First-principles data

Formula & Space group & Case & Method & Hole effective mass m$_{h}$* harmonically averaged over directions [m_0] \\
\hline
TlLiK$_{2}$I$_{4}$ & #10 & - & TASK & 1.195 \\
ZrHf$_{4}$Se$_{10}$ & - & two-dimensional (2D) nanosheet, biaxially strained in plane by +1.5% & optPBE-vdW & 0.192 \\